* La2Au2In (space group P4/mbm): r2SCAN states at the Fermi level 0.68 per eV per atom